DFT results

We ran MS-PBEl on Fe3Ta2V (P63/mmc) (remark: doubtful) and found that its net magnetization is 0.70 μ_B/atom.

We ran r2SCAN on CaEu2O6Os (P21/c) and found that its net magnetization is 1.00 μ_B/atom.

When AgSe2 (Pa-3) is calculated with r²SCAN+rVV10, the net magnetization is 0.00 μ_B/atom.

When MnN4SrTa2 (Cmcm) is calculated with r2SCAN, the net magnetization is 0.00 μ_B/atom.

We ran r²SCAN+rVV10 on GaKTe2 (I4/mcm) and found that its net magnetization is 0.00 μ_B/atom.

When FeGaAlRhO6 (Cm) is calculated with r²SCAN+U, the net magnetization is 0.00 μ_B/atom.

We ran r²SCAN+rVV10 on Cu3O3Sc (P-1) and found that its net magnetization is 0.00 μ_B/atom.

We ran r2SCAN on CoMnMo (Imma) and found that its net magnetization is 0.00 μ_B/atom.

When C40 Si2V is calculated with PBE, the net magnetization is 0.00 μ_B/atom.

We ran r2SCAN on CGeMn3 (Pm-3m) and found that its net magnetization is 0.00 μ_B/atom.

We ran SCAN on Fe2NVZn (P4/mmm) (remark: not the ground state) and found that its net magnetization is 1.14 μ_B/atom.

We ran r2SCAN on Fe5Pd6Pt (Immm) and found that its net magnetization is 1.54 μ_B/atom.

When C2CaO6Zn (R-3) is calculated with r2SCAN, the net magnetization is 0.00 μ_B/atom.

When BaPu2O6 (P-31m) is calculated with r2SCAN, the net magnetization is 0.67 μ_B/atom.

We ran r2SCAN on Pd7Sc (Fm-3m) and found that its net magnetization is 0.00 μ_B/atom.

We ran r2SCAN on Fe6Ge6Mn (P6/mmm) and found that its net magnetization is 1.32 μ_B/atom.

When Rb2HgAcF8 (P-1) is calculated with r2SCAN, the net magnetization is 0.08 μ_B/atom.

When L12 Fe3Ga (Pm-3m) (-1.5% uniaxial strain along [111]) is calculated with LDA (VWN), the net magnetization is 1.67 μ_B/atom.

We ran r²SCAN+U on Cu2F6Fe (Pnnn) and found that its net magnetization is 0.44 μ_B/atom.

When fluorite-type H2Np (+0.8% biaxial strain in the (001) plane) is calculated with r²SCAN+SOC (remark: not the ground state), the net magnetization is 1.12 μ_B/atom.

We ran r2SCAN on Fe2Ga3Mn (C2/m) and found that its net magnetization is 0.00 μ_B/atom.

We ran r2SCAN on Fe3SiV4 (Fmm2) and found that its net magnetization is 0.06 μ_B/atom.

We ran r2SCAN on KYbW2O8 (C2/c) and found that its net magnetization is 0.08 μ_B/atom.

We ran r2SCAN on Rb2BaNp2O7 (I4/mmm) and found that its net magnetization is 0.00 μ_B/atom.